Simulation summary

In the lab, ZnO (zincite, P63mc) shows a refractive index of 2. When zinc-blende ZnO is calculated with r²SCAN, the largest linear electro-optic coefficient is 4.29 pm/V, the largest EO figure of merit n³r is 41.0 pm/V, the largest electro-optic n³r normalised to the permittivity along the field is 4.43 pm/V and the index of refraction (n) is 2.123.
When cubic Be13Mg (Fm-3c) is calculated with r²SCAN, the B0 is 102 GPa.
We ran r²SCAN on orthorhombic TlClO4 (Pnma) and found that its electron density-of-states effective mass is 1.2 mₑ, its electron effective density of states (Nc) at room temperature is 3.2e+19 cm⁻³, its energy separation between the two lowest conduction bands is 0.00 eV, its hole effective mass is 2.4 mₑ, its valence-band density-of-states effective mass is 3.7 mₑ and its valence-band effective DOS at room temperature is 1.8e+20 cm⁻³.
We ran r²SCAN+rVV10 on cubic BiPdLa (F-43m) (at 300 K) and found that its upper cut-off frequency enclosing 50% of the integrated spectral thermal conductivity κ(ω) is 50 1/cm and its upper cut-off frequency enclosing 90% of the integrated spectral thermal conductivity κ(ω) is 88 1/cm.